First-principles data

crystal & symmetry & system & method & remark & result \\
\hline
ordered PtI0.5Br1.5 & P1, #1 & -1% biaxial strain in the (001) plane & PBEsol & - & lowest optical phonon at the zone centre (negative if imaginary) 30.15 cm⁻¹ \\
MgZn2In2Se6 & P1 & -1% biaxial strain in the (100) plane & PBEsol & - & lowest optical phonon at the zone centre (negative if imaginary) 42.65 cm⁻¹ \\
Ta-Fe compound TaFe3 & Pm-3m, #221 & - & MACE-MPA-0 (machine-learned potential) & - & lowest optical phonon at the zone centre (negative if imaginary) 117.1 cm⁻¹ \\
Hf-Rh-Pd-Sn compound HfRhPdSn & F-43m, #216 & - & PBEsol & - & lowest optical phonon at the zone centre (negative if imaginary) 67.51 cm⁻¹ \\
NaLiIn2Te4 & I-4 & - & HSE06 & - & lowest optical phonon at the zone centre (negative if imaginary) 39.18 cm⁻¹ \\
HgCd4Se4Te & Imm2, #44 & on the lattice of HgZn4Se4Te & PBEsol & - & lowest optical phonon at the zone centre (negative if imaginary) -42.09 cm⁻¹ \\
Ta-Nb-Ti compound TaNbTi & Imma, #74 & - & PBEsol & - & lowest optical phonon at the zone centre (negative if imaginary) 86.30 cm⁻¹ \\
M'-YTaO4 & P2/c, #13 & +1.5% shear strain between [010] and [100] & HSE06 & - & lowest optical phonon at the zone centre (negative if imaginary) 116.2 cm⁻¹ \\
Au-Ag-Zn-In compound AuAgZnIn & F-43m, #216 & - & PBEsol & - & lowest optical phonon at the zone centre (negative if imaginary) 82.17 cm⁻¹ \\
PdTe2 & P-3m1 & - & HSE06 & - & lowest optical phonon at the zone centre (negative if imaginary) 63.63 cm⁻¹ \\
BaAs2 (barium arsenide) & C2/c, #15 & - & PBEsol & doubtful & lowest optical phonon at the zone centre (negative if imaginary) 25.05 cm⁻¹ \\
C5H8N4O4 & Cc, #9 & - & r2SCAN+D3(BJ) & - & lowest optical phonon at the zone centre (negative if imaginary) 62.75 cm⁻¹ \\
Cu2CdSnS2Se2 & C2 & +0.75% biaxial strain in the (001) plane & PBEsol & - & lowest optical phonon at the zone centre (negative if imaginary) 52.28 cm⁻¹ \\
SrMgPtGe2 & I-4m2 & +0.75% biaxial strain in the (001) plane & HSE06 & - & lowest optical phonon at the zone centre (negative if imaginary) 71.14 cm⁻¹ \\
cinnabar (HgS) & P3221 & +1.5% shear strain between [0001] and [1-100] & r2SCAN+D3(BJ) & - & lowest optical phonon at the zone centre (negative if imaginary) 36.38 cm⁻¹ \\
Ni-Pd-In-Bi compound NiPd3InBi & P3m1, #156 & - & PET-OMat-S (machine-learned potential) & - & lowest optical phonon at the zone centre (negative if imaginary) 40.67 cm⁻¹ \\
B2 TiCo & Pm-3m, #221 & +4.5% shear strain between [001] and [110] & r²SCAN & - & lowest optical phonon at the zone centre (negative if imaginary) 230.7 cm⁻¹ \\
Ba3Ta2O8 (barium tantalum oxide) & R-3m, #166 & - & HSE06 & - & lowest optical phonon at the zone centre (negative if imaginary) -57.92 cm⁻¹ \\
Ga4Al3PAs6 & R3m, #160 & +3% uniaxial strain along [0001] & SevenNet-0 (machine-learned potential) & - & lowest optical phonon at the zone centre (negative if imaginary) 33.85 cm⁻¹ \\
Ta2P3 (tantalum phosphide) & P-6m2, #187 & on the lattice of Mo2P3 & HSE12s & - & lowest optical phonon at the zone centre (negative if imaginary) 120.5 cm⁻¹ \\
alpha-Sn & - & -1% biaxial strain in the (110) plane & PET-OMat-S (machine-learned potential) & - & lowest optical phonon at the zone centre (negative if imaginary) 180.4 cm⁻¹ \\
Li4NCl & R-3m & +0.5% biaxial strain in the (0001) plane & PBEsol & - & lowest optical phonon at the zone centre (negative if imaginary) 136.5 cm⁻¹; mean lattice thermal conductivity at 300 K 3.020 W/(m K); lattice thermal conductivity across the c axis at 300 K 3.263 W/(m K); lattice thermal conductivity along the c axis at 300 K 2.536 W/(m K); mean lattice thermal conductivity at 300 K with a single isotope of each element 3.053 W/(m K) \\
Cd2HgZnSe4 (cadmium mercury zinc selenide) & Cm, #8 & +0.8% biaxial strain in the (001) plane & PET-OMat-S (machine-learned potential) & - & lowest optical phonon at the zone centre (negative if imaginary) 27.20 cm⁻¹ \\
SrMg2F6 (strontium magnesium fluoride) & P-31m, #162 & - & PET-MAD-S 1.6+D3(BJ) (machine-learned potential) & - & lowest optical phonon at the zone centre (negative if imaginary) 111.3 cm⁻¹ \\